Ho3ScO6 [No. 148], H in an interstitial position / the study of a defect in DD-RSH-CAM (with r²SCAN's lattice and size correction) (remark: 4f levels left out) / E_C − E_D (DD-RSH-CAM) 2.63 eV / defect acceptor level above the VBM (DD-RSH-CAM) 4.81 eV / DD-RSH-CAM energy separation between the deepest defect level and the nearer of the VBM and CBM 2.63 eV / DD-RSH-CAM defect formation energy of the +1 hydrogen interstitial at the valence band edge (relative to gaseous H2) -3.04 eV